First-principles data

Task: estimate the DFT (r2SCAN) result for BaAg4Zn2 (I4/mmm).
Answer: ΔEf -0.1 eV atom⁻¹

Task: estimate the rVV10 result for Ca2CdI5Br (Cm).
Answer: ΔEf -1.7 eV atom⁻¹

Measurements on RbI (Fm-3m) find a formation enthalpy of -333.9 kJ/mol (B1, 298.15 K).
Task: estimate the DFT (PBE) result for NaCl-type rubidium iodide.
Answer: ΔEf -1.5 eV atom⁻¹

Q: What does optPBE-vdW give for CaCd₂O₃ (P3̄m1, No. 164)?
A: The ΔEf is -1.9 eV atom⁻¹.